Computed values

Crystal & Space group & Functional & Curie transition temperature [K] & Bandwidth of the spin-wave dispersion [meV] \\
\hline
CrPaRuO6 & P-31c & r2SCAN & 201 & 88 \\